{"formula": "AgSe3", "sg": "Im-3m", "xc": "PET-OMAD-S (machine-learned potential)", "volume of the unit cell (8 atoms) [Å³]": 163.2}
{"formula": "AlPS4 (aluminum thiophosphate)", "sg": "I-4", "xc": "PET-OMAD-S (machine-learned potential)", "volume of the unit cell [Å³]": 264.1, "number of atoms in the cell": 12}
{"formula": "La3CuN3", "sg": "P4/mmm", "xc": "r2SCAN", "volume of the unit cell (7 atoms) [Å³]": 124.7}
{"formula": "Zn3S2Se", "sg": "Imm2", "xc": "MACE-MPA-0 (machine-learned potential)", "volume of the unit cell (Z = 2) [Å³]": 256.0, "volume per atom [Å³]": 21.33}
{"formula": "Sr3In2O6", "sg": "I4/mmm", "xc": "TM", "volume of the unit cell (22 atoms) [Å³]": 348.5}
{"formula": "Sn4HfS4Se6", "sg": "P3m1", "xc": "r2SCAN+D3(BJ)", "volume of the unit cell (15 atoms) [Å³]": 372.1}
{"formula": "α-magnesium bismuthide", "sg": "P-3m1", "xc": "SCAN", "volume of the unit cell [Å³]": 138.1, "number of formula units Z": 1, "volume per atom [Å³]": 27.61}
{"formula": "CuInAl3GaO8", "sg": "R3m", "xc": "PBEsol", "volume of the unit cell (hexagonal axes, 42 atoms) [Å³]": 426.6}
{"formula": "Yb3Ni7B2", "sg": "P63/mmc", "xc": "r2SCAN", "volume of the unit cell [Å³]": 308.4, "number of atoms in the cell": 24, "volume per atom [Å³]": 12.85}
{"formula": "HfPt2Ni", "sg": "P4/mmm", "xc": "PET-OMat-S (machine-learned potential)", "volume of the unit cell (4 atoms) [Å³]": 61.09}
{"formula": "MgCd5S6", "sg": "C222", "xc": "PBEsol", "volume of the unit cell (Z = 2) [Å³]": 583.7, "volume per atom [Å³]": 24.32}
{"formula": "Ba2ScBiO6", "sg": "R-3", "xc": "WC", "volume of the unit cell (hexagonal axes, 30 atoms) [Å³]": 444.3, "volume per atom [Å³]": 14.81}
{"formula": "SiGe2", "sg": "Pnnm", "xc": "r2SCAN+rVV10", "volume of the unit cell [Å³]": 107.6, "number of atoms in the cell": 6, "volume per atom [Å³]": 17.93}
{"formula": "VAlF5", "sg": "Immm", "xc": "PBEsol", "volume of the unit cell [Å³]": 165.4, "number of atoms in the cell": 14}
{"formula": "MgLa2Y", "sg": "I-4m2", "xc": "HSE06", "volume of the unit cell [Å³]": 265.0, "number of atoms in the cell": 8}
{"formula": "PdPtS2", "sg": "I4122", "xc": "WC", "volume of the unit cell (16 atoms) [Å³]": 296.8}
{"formula": "Au2O2Se", "sg": "I4/mmm", "xc": "r2SCAN", "volume of the unit cell [Å³]": 146.9, "number of formula units Z": 2}
{"formula": "Hf3Nb3Ir2", "sg": "Pmm2", "xc": "HISS", "volume of the unit cell (8 atoms) [Å³]": 143.7}
{"formula": "CoMn2F6", "sg": "P2/m", "xc": "r2SCAN+U", "volume of the unit cell (Z = 2) [Å³]": 226.1, "volume per atom [Å³]": 12.56}
{"formula": "Mo2TaVC2", "sg": "Cm", "xc": "r2SCAN+SOC", "volume of the unit cell (12 atoms) [Å³]": 149.7, "volume per atom [Å³]": 12.48}
{"formula": "CrFeF6", "sg": "R-3", "xc": "HSE06", "remark": "not the ground state", "volume of the unit cell (hexagonal axes, 24 atoms) [Å³]": 316.9, "volume per atom [Å³]": 13.20}
{"formula": "Y6AlGaSe4", "sg": "C2/m", "xc": "HSE06", "volume of the unit cell [Å³]": 593.5, "number of formula units Z": 2, "volume per atom [Å³]": 24.73}
{"formula": "TiYSc2O6", "sg": "P4/mmm", "xc": "PBEsol", "volume of the unit cell [Å³]": 124.0, "number of atoms in the cell": 10}
{"formula": "CaPt3P2F2", "sg": "C2/m", "xc": "r2SCAN", "volume of the unit cell [Å³]": 551.7, "number of atoms in the cell": 32}
{"formula": "Sr3Nb4O12", "sg": "Im-3m", "xc": "r2SCAN", "volume of the unit cell [Å³]": 511.9, "number of atoms in the cell": 38}
{"formula": "NiCd", "sg": "P4/mmm", "xc": "r2SCAN", "volume of the unit cell (2 atoms) [Å³]": 29.30}
{"formula": "Li2BaTe2", "sg": "I4/mmm", "xc": "r2SCAN", "volume of the unit cell [Å³]": 286.7, "number of formula units Z": 2, "volume per atom [Å³]": 28.67}
{"formula": "CaY2Bi2", "sg": "P4/mbm", "xc": "r2SCAN+rVV10", "volume of the unit cell [Å³]": 301.4, "number of formula units Z": 2}
{"formula": "Sc4PdGa12", "sg": "Im-3m", "xc": "r2SCAN", "volume of the unit cell [Å³]": 578.0, "number of formula units Z": 2}
{"formula": "VFe", "sg": "I4/mcm", "xc": "PBEsol", "volume of the unit cell (Z = 16) [Å³]": 377.6}
{"formula": "rock-salt YbSe", "sg": "Fm-3m", "xc": "PET-OMat-S+D3(BJ) (machine-learned potential)", "volume of the unit cell [Å³]": 173.5, "number of formula units Z": 4}
{"formula": "TiH", "sg": "I-4m2", "xc": "PBEsol", "volume of the unit cell (Z = 2) [Å³]": 37.92}